1. tetragonal LaRhGe (lanthanum rhodium germanide) (space group I41md, tetragonal): PBEsol+DMFT electronic specific heat coefficient C_el/T 3.987 mJ/(mol K²)
2. Au2AgAl (space group I4/mmm): r2SCAN meta-GGA energy above the convex hull 63 meV/atom, atomization energy per atom 3.52 eV per atom, DOS(E_F) 0.25 per eV per atom, γ_band 2.36 mJ/(mol K²), mass density 13.14 g/cm³, formation energy per atom including spin-orbit coupling -0.200 eV per atom
3. monoclinic In3AlN4 (indium aluminum nitride) (space group Cm, monoclinic): r2SCAN meta-GGA C_V at 50 K 27.2 J/(mol K), C_V at 100 K 62.4 J/(mol K), C_V at 200 K 114.4 J/(mol K), C_V at 298 K 148.0 J/(mol K), C_V at 600 K 183.2 J/(mol K), C_V at 1000 K 193.6 J/(mol K)
4. monoclinic Sr2CaLaO4 (strontium calcium lanthanum oxide) (space group P2/m, monoclinic): r2SCAN meta-GGA energy above the convex hull 85 meV/atom, atomization energy per atom 5.61 eV per atom, DOS(E_F) 0.21 per eV per atom, γ_band 4.00 mJ/(mol K²), mass density 5.32 g/cm³
5. hexagonal close-packed Ni: PBEsol+DMFT electronic specific heat coefficient C_el/T 27.35 mJ/(mol K²) [expt.: Ni (Fm-3m): Sommerfeld coefficient 7.02 mJ/(mol K²) (low-temperature specific heat)]
6. orthorhombic intermetallic Sc6Pb5 (space group Ibam, orthorhombic): r2SCAN meta-GGA energy above the convex hull 0.0 meV/atom, atomization energy per atom 4.04 eV per atom, DOS(E_F) 0.62 per eV per atom, γ_band 16.1 mJ/(mol K²), mass density 8.03 g/cm³, formation energy per atom including spin-orbit coupling -0.590 eV per atom
7. La2YPt3Ge4 (space group P-4m2): r2SCAN meta-GGA energy above the convex hull 110 meV/atom, atomization energy per atom 5.48 eV per atom, DOS(E_F) 0.36 per eV per atom, γ_band 8.4 mJ/(mol K²), mass density 9.75 g/cm³, formation energy per atom including spin-orbit coupling -1.016 eV per atom
8. tetragonal intermetallic VW2Al (space group P42/mmc, tetragonal): r2SCAN meta-GGA atomization energy per atom 6.19 eV per atom, DOS(E_F) 0.39 per eV per atom, γ_band 3.68 mJ/(mol K²), mass density 12.45 g/cm³, formation energy per atom including spin-orbit coupling -0.130 eV per atom
9. monoclinic Ba3Ca2As4 (barium calcium arsenide) (space group C2/m, monoclinic): r²SCAN+rVV10 energy above the convex hull 51 meV/atom, atomization energy per atom 3.92 eV per atom, DOS(E_F) 0.03 per eV per atom, γ_band 0.63 mJ/(mol K²), mass density 4.53 g/cm³
10. YCoPdSi2 (space group I-4m2): r2SCAN meta-GGA energy above the convex hull 25 meV/atom, atomization energy per atom 5.30 eV per atom, DOS(E_F) 0.42 per eV per atom, γ_band 4.95 mJ/(mol K²), mass density 6.45 g/cm³
11. tetragonal YPd2Si2 (yttrium palladium silicide) (space group I4/mmm, tetragonal): r2SCAN meta-GGA C_V at 50 K 32.0 J/(mol K), C_V at 100 K 71.0 J/(mol K), C_V at 200 K 103.5 J/(mol K), C_V at 298 K 114.0 J/(mol K), C_V at 600 K 122.0 J/(mol K), C_V at 1000 K 123.5 J/(mol K)
12. monoclinic LaAgC (lanthanum silver carbide) (space group C2/m, monoclinic): r2SCAN meta-GGA energy above the convex hull 47 meV/atom, atomization energy per atom 5.07 eV per atom, DOS(E_F) 0.44 per eV per atom, γ_band 3.09 mJ/(mol K²), mass density 6.87 g/cm³